Computed values

r²SCAN with HSE06 band edges gives a vacant zinc site in tetragonal Se4TeZn5 (I-4m2) (4e site (0, 0, 0.19)) (remark: further charges may be stable) an emission FWHM at 300 K for electron capture in charge state -1 of 0.27 eV.